Computed values

compound	space group	system	functional	superconducting critical temperature Tc (isotropic Migdal–Eliashberg, r2SCAN, with any spin–orbit coupling correction) [K]	anisotropic Eliashberg Tc with the r2SCAN functional (incl. SOC correction, if any) [K]	electron-phonon mass enhancement parameter λ at the r2SCAN level, after any spin-orbit coupling correction	Allen-Dynes logarithmic average frequency ωln (r2SCAN, any SOC correction included) [meV]	electronic heat capacity coefficient calculated with r2SCAN, after any correction for spin-orbit interaction [mJ/(mol K²)]	r2SCAN λ⟨ω²⟩ with spin-orbit correction where applied [meV²]	experiment
TaSi2	I4/mmm	spin-orbit: if heavy	Eliashberg theory (on r2SCAN's linear response, with PBEsol's spin-orbit correction)	0.0	0.0	0.31	25.6	2.41	295	TaSi2 (P6222): Sommerfeld coefficient = 3.21 mJ/(mol K²) (low-temperature specific heat)